Simulation summary

Crystal, Space group, System, Theory, Remark, Result
O66.67Si33.33 glass, -, "bromine atom occupying an oxygen site (Br_O), mean over sites", DFT-r2SCAN, the same calculation in HSE06 failed its lab check; a learned potential made the glass, (+/0) charge transition level above the VBM 4.10 eV; (0/-) charge transition level above the VBM 4.31 eV; (+/-) charge transition level above the VBM 4.21 eV
LiSi2N3, "Cmc21, #36", interstitial silicon (Si_i), DFT-HSE06, -, (3+/2+) charge transition level above the VBM 2.19 eV; (3+/2+) charge transition level below the CBM 4.32 eV; (2+/+) charge transition level above the VBM 3.04 eV; (2+/+) charge transition level below the CBM 3.47 eV
WBi6O12, "R-3, #148", tungsten on the bismuth site (W_Bi), r2SCAN+rVV10 with HSE06 band edges, further charges may be stable, (3+/+) charge transition level above the VBM 2.15 eV; (3+/+) charge transition level below the CBM 1.18 eV
Sb8Se3S9, P-1, "Te on Sb's site, site 2i at 0.05 0.47 0.35", r2SCAN+rVV10 with HSE06 band edges, -, (+/-) charge transition level above the VBM 0.95 eV; (+/-) charge transition level below the CBM 0.73 eV